Calculated properties

Calculations on FeCo₅Zn₂ in I4/mmm, No. 139 with PET-OMat-S (machine-learned potential) yield a unit-cell volume of 186.2 Å³ and a number of formula units Z of 2. With DFT (PBEsol), we obtain for CdAlB4 in Immm a unit cell volume (Z = 2) of 116.4 Å³. With r2SCAN+SOC, we obtain for AgTlGeCl₆ in P312, No. 149 a volume of the conventional unit cell of 260.2 Å³, a number of formula units Z of 1 and a volume per atom of 28.91 Å³. With r2SCAN meta-GGA, we obtain for Lu₂Co₃Al in R3̄m, No. 166 a cell volume (hexagonal axes, 18 atoms) of 283.0 Å³. With r2SCAN meta-GGA, we obtain for LiFeTiO₄ in Imma, No. 74 a cell volume of 294.0 Å³ and a number of formula units Z of 4. With r2SCAN meta-GGA, we obtain for Li₂ZnGe in P6₃/mmc, No. 194 a volume of the conventional unit cell of 129.4 Å³ and a number of atoms in the cell of 8. Calculations on Ti3Ru in Fm-3m with BEEF-vdW yield a cell volume (Z = 4) of 252.4 Å³ and a volume per atom of 15.78 Å³. Calculations on SnPbYI₇ in Cm, No. 8 with PET-OMAD-S (machine-learned potential) yield a conventional cell volume (20 atoms) of 797.6 Å³. With r2SCAN meta-GGA, we obtain for AgAl₅ in P2/m, No. 10 a volume of the unit cell of 97.38 Å³ and a number of atoms in the cell of 6. Calculations on TaAg₂Cu in P4/mmm, No. 123 with r2SCAN meta-GGA yield a volume of the unit cell of 63.45 Å³ and a number of atoms in the cell of 4. With DFT (PBEsol), we obtain for Si2ZrTiO8 in Imm2 a conventional cell volume of 232.7 Å³ and a number of formula units Z of 2. Calculations on Zr₅Te₆ in Pm, No. 6 with r2SCAN+D4 yield a cell volume V (11 atoms) of 288.8 Å³ and a volume per atom of 26.25 Å³. Calculations on HfSnZr₂O₆Te₂ in Fmm2, No. 42 with DFT (PBEsol) yield a volume of the unit cell (48 atoms) of 916.9 Å³. With GAM, we obtain for silver antimony sulfide in P4mm, No. 99 a unit cell volume (4 atoms) of 98.43 Å³. Calculations on YMnNi₂As₂ in P3̄m1, No. 164 with r2SCAN meta-GGA yield a volume of the conventional unit cell of 94.08 Å³ and a number of atoms in the cell of 6. Calculations on ZrVGe in I4/mmm with DFT (PBEsol) yield a cell volume of 197.4 Å³, a number of atoms in the cell of 12 and a volume per atom of 16.45 Å³.